Computed values

Q: What does HSE06 defect energies in mass action give for 4H-SiC grown at T = 1250 °C with anion share 1 and doped with Al to 10^19.35 cm^-3?
A: The log10 of the free hole concentration p in cm⁻³ is 18.15, the log10 of the compensating charge density in cm⁻³ is 15.83 and the chemical-potential supersaturation is 0.366 eV.

Task: estimate the VASP (PBEsol with hybrid band edges) result for CuScO2 containing 10^19.85 Mg atoms/cm³, grown at 1100 °C, anion richness 0.7 (0 = anion-poor, 1 = anion-rich) and copper share 1.
Answer: log10 of the free hole concentration p in cm⁻³ 17.26 and chemical-potential supersaturation -0.420 eV

Task: estimate the VASP (PBEsol with hybrid band edges) result for CuGaSe2 containing 10^18.5 Na atoms/cm³, grown at 600 °C, anion richness 1 (0 = anion-poor, 1 = anion-rich) and copper share 0.3.
Answer: log10 of the free hole concentration p in cm⁻³ 17.25, log10 of the compensating charge density in cm⁻³ 20.68 and chemical-potential supersaturation -0.167 eV

Q: What does HSE06 defect energies in mass action give for WS2 with Nb impurities at 10^19.2 cm⁻³, grown at 700 °C under conditions corresponding to 0 on a scale from anion-poor (0) to anion-rich (1)?
A: The log10 of the free hole concentration p in cm⁻³ is 18.04 and the chemical-potential supersaturation is -0.190 eV.

Q: What does VASP (PBEsol with hybrid band edges) give for AlSb grown in a hydrogen ambient (10^−1 bar, 900 °C, anion share 0.8) with Zn at a doping level of 10^19.73 cm⁻³ and given a post-growth anneal at 450 °C?
A: The log10 of the free hole concentration p in cm⁻³ is 19.71, the log10 of the solid solubility limit in atoms/cm³ is 20.18 and the chemical-potential supersaturation is -0.182 eV.

Q: What does VASP (PBEsol with hybrid band edges) give for germanium containing 10^20.12 gallium atoms per cm³ and grown at 800 °C?
A: The log10 of the free hole concentration p in cm⁻³ is 20.12, the log10 of the solid solubility limit in atoms/cm³ is 20.58 and the chemical-potential supersaturation is -0.314 eV.

Task: estimate the HSE (33% exact exchange) defect energies in mass action result for GaAs, doped with 10^16.3 cm⁻³ Zn, grown at 850 °C with anion share 0.35.
Answer: log10 of the free hole concentration p in cm⁻³ 16.29, log10 of the solid solubility limit in atoms/cm³ 19.91 and chemical-potential supersaturation -1.50 eV

Q: What does VASP (PBEsol with hybrid band edges) give for a solid solution of 40 mol% BAs in BP, Si-doped at a level of 10^17.65 cm⁻³, grown under hydrogen (10^−3 bar, 900 °C, anion share 0) and thermally annealed at 575 °C?
A: The log10 of the free hole concentration p in cm⁻³ is 17.51, the log10 of the solid solubility limit in atoms/cm³ is 18.67 and the chemical-potential supersaturation is -0.454 eV.

Q: What does our DFT code (r²SCAN) give for sodium-doped CuGaO2 with a dopant concentration of 10^20.45 cm⁻³, grown at 1100 °C and a hydrogen partial pressure of 10^0 bar with anion and copper shares of 1 and 1 respectively (remark: hydrogen from H2 or its compound with the anion, whichever gives it the lower chemical potential)?
A: The log10 of the free hole concentration p in cm⁻³ is 20.24, the log10 of the compensating charge density in cm⁻³ is 16.19, the log10 of the solid solubility limit in atoms/cm³ is 20.49 and the chemical-potential supersaturation is -0.0128 eV.

Task: estimate the VASP (PBEsol with hybrid band edges) result for GaAs, doped with 10^19 cm⁻³ Be and 10^17.5 cm⁻³ O, grown at 600 °C with anion share 0.3.
Answer: log10 of the free hole concentration p in cm⁻³ 18.99, acceptor depth 0.0202 eV, log10 of the compensating charge density in cm⁻³ 17.49 and chemical-potential supersaturation 1.67 eV

Q: What does VASP (PBEsol with hybrid band edges) give for ZnTe:Li (15% ZnSe, [Li] = 10^16.12 cm⁻³, growth temperature 800 °C, anion share 0.9)?
A: The log10 of the free hole concentration p in cm⁻³ is 16.88, the log10 of the compensating charge density in cm⁻³ is 14.34, the log10 of the solid solubility limit in atoms/cm³ is 20.63 and the chemical-potential supersaturation is -0.993 eV.

Q: What does VASP (PBEsol with hybrid band edges) give for InP with Cd impurities at 10^19.3 cm⁻³, grown at 1000 °C under conditions corresponding to 0.65 on a scale from anion-poor (0) to anion-rich (1)?
A: The log10 of the free hole concentration p in cm⁻³ is 18.99, the acceptor depth is 0.0406 eV, the log10 of the solid solubility limit in atoms/cm³ is 19.29 and the chemical-potential supersaturation is 0.00198 eV.

Q: What does VASP (PBEsol with hybrid band edges) give for GaSe with Be impurities at 10^17.5 cm⁻³, grown at 700 °C under conditions corresponding to 1 on a scale from anion-poor (0) to anion-rich (1)?
A: The log10 of the free hole concentration p in cm⁻³ is 13.65, the log10 of the solid solubility limit in atoms/cm³ is 17.03 and the chemical-potential supersaturation is 0.163 eV.

Task: estimate the VASP (PBEsol with hybrid band edges) result for CuI, doped with 10^15.1 cm⁻³ S, grown at 350 °C with anion share 0.75.
Answer: log10 of the free hole concentration p in cm⁻³ 19.14, acceptor depth 0.327 eV, log10 of the compensating charge density in cm⁻³ 18.12, log10 of the solid solubility limit in atoms/cm³ 18.38 and chemical-potential supersaturation -0.212 eV

Q: What does VASP (PBEsol) give for WSe2 with Ta impurities at 10^20 cm⁻³, grown at 1100 °C under conditions corresponding to 0.3 on a scale from anion-poor (0) to anion-rich (1)?
A: The log10 of the free hole concentration p in cm⁻³ is 20.00, the acceptor depth is 0.0789 eV, the log10 of the solid solubility limit in atoms/cm³ is 21.21 and the chemical-potential supersaturation is -0.751 eV.

Task: estimate the VASP (PBEsol with hybrid band edges) result for GaAs with Mg impurities at 10^20.4 cm⁻³, grown at 700 °C under conditions corresponding to 0.5 on a scale from anion-poor (0) to anion-rich (1).
Answer: log10 of the free hole concentration p in cm⁻³ 18.75, acceptor depth 0.0203 eV and chemical-potential supersaturation 0.402 eV

Q: What does HSE (25% exact exchange in Si, 33% in Ge) defect energies in mass action give for 10^19.88 cm⁻³ B-doped Si after growth at 900 °C in 10^−2.5 bar of hydrogen followed by an anneal at 400 °C?
A: The log10 of the free hole concentration p in cm⁻³ is 19.88 and the chemical-potential supersaturation is 0.394 eV.

Task: estimate the VASP (PBEsol with hybrid band edges) result for SnSe, doped with 10^18.8 cm⁻³ Na, grown at 400 °C with anion share 1.
Answer: log10 of the free hole concentration p in cm⁻³ 18.88, acceptor depth 0.00163 eV, log10 of the compensating charge density in cm⁻³ 12.87 and chemical-potential supersaturation -0.269 eV

Q: What does HSE06 defect energies in mass action give for aluminum-doped 4H-SiC with a doping concentration of 10^17.8 cm⁻³, annealed at 1200 °C after growth at 1500 °C, an anion share of 0.9 and a hydrogen pressure of 10^−1 bar (remark: hydrogen from H2 or its compound with the anion, whichever gives it the lower chemical potential)?
A: The log10 of the free hole concentration p in cm⁻³ is 16.91 and the chemical-potential supersaturation is -0.982 eV.

Task: estimate the VASP (PBEsol) result for GaSb with Be impurities at 10^19.65 cm⁻³, grown at 700 °C under conditions corresponding to 0.54 on a scale from anion-poor (0) to anion-rich (1).
Answer: log10 of the free hole concentration p in cm⁻³ 19.71, acceptor depth 0.0100 eV, log10 of the compensating charge density in cm⁻³ 15.08, log10 of the solid solubility limit in atoms/cm³ 20.41 and chemical-potential supersaturation -0.377 eV

Q: What does our DFT code (r²SCAN) give for GaSb with Zn impurities at 10^19 cm⁻³, grown at 700 °C under conditions corresponding to 1 on a scale from anion-poor (0) to anion-rich (1)?
A: The log10 of the free hole concentration p in cm⁻³ is 19.00, the acceptor depth is 0.0106 eV and the chemical-potential supersaturation is -0.947 eV.

Q: What does VASP (PBEsol with hybrid band edges) give for SnO, doped with 10^18.72 cm⁻³ Tl, grown at 400 °C with anion share 1?
A: The log10 of the free hole concentration p in cm⁻³ is 18.61, the log10 of the compensating charge density in cm⁻³ is 12.68 and the chemical-potential supersaturation is -0.0276 eV.

Task: estimate the VASP (PBEsol with hybrid band edges) result for MoTe2 grown in a hydrogen ambient (10^−4 bar, 720 °C, anion share 1) with Ti at a doping level of 10^16.5 cm⁻³ and given a post-growth anneal at 600 °C.
Answer: log10 of the free hole concentration p in cm⁻³ 16.42 and chemical-potential supersaturation -0.675 eV

Task: estimate the VASP (PBEsol with hybrid band edges) result for a solid solution of 50 mol% GaP in GaAs, Zn-doped at a level of 10^19.3 cm⁻³, grown under hydrogen (10^−1 bar, 1000 °C, anion share 0.6) and thermally annealed at 475 °C.
Answer: log10 of the free hole concentration p in cm⁻³ 19.30, acceptor depth 0.0337 eV and chemical-potential supersaturation -0.351 eV

Q: What does our DFT code (r²SCAN) give for ZnTe, doped with 10^19.2 cm⁻³ As, grown at 900 °C with anion share 0.1 and 10^0 bar of hydrogen, annealed at 375 °C?
A: The log10 of the free hole concentration p in cm⁻³ is 19.20, the log10 of the compensating charge density in cm⁻³ is 14.13 and the chemical-potential supersaturation is -0.601 eV.

Task: estimate the HSE (33% exact exchange) defect energies in mass action result for AlAs:Be (45% GaAs, [Be] = 10^18.5 cm⁻³, growth temperature 700 °C, anion share 0.5).
Answer: log10 of the free hole concentration p in cm⁻³ 18.33 and chemical-potential supersaturation -0.165 eV

Q: What does VASP (PBEsol) give for (Sb, S)-codoped CdTe (10^17 and 10^17.5 cm⁻³, respectively) grown at 900 °C and an anion share of 0.5?
A: The log10 of the free hole concentration p in cm⁻³ is 17.46, the log10 of the compensating charge density in cm⁻³ is 15.07 and the chemical-potential supersaturation is -0.467 eV.

Q: What does HSE (33% exact exchange) defect energies in mass action give for AlSb with Be impurities at 10^20.4 cm⁻³, grown at 850 °C under conditions corresponding to 0.65 on a scale from anion-poor (0) to anion-rich (1)?
A: The log10 of the free hole concentration p in cm⁻³ is 20.32 and the chemical-potential supersaturation is 0.452 eV.

Task: estimate the DFT code (r²SCAN) result for a solid solution of 50 mol% GaP in GaAs, Zn-doped at a level of 10^17.45 cm⁻³, grown under hydrogen (10^−1 bar, 550 °C, anion share 1) and thermally annealed at 550 °C.
Answer: log10 of the free hole concentration p in cm⁻³ 17.40, log10 of the compensating charge density in cm⁻³ 13.84, log10 of the solid solubility limit in atoms/cm³ 19.02 and chemical-potential supersaturation -0.515 eV

Task: estimate the DFT code (r²SCAN) result for InAs with 47% GaAs, doped with 10^19.2 cm⁻³ Mg, grown at 500 °C with anion share 0.8 and 10^−1 bar of hydrogen, annealed at 400 °C.
Answer: log10 of the free hole concentration p in cm⁻³ 19.20, log10 of the compensating charge density in cm⁻³ 14.25, log10 of the solid solubility limit in atoms/cm³ 19.09 and chemical-potential supersaturation 0.0322 eV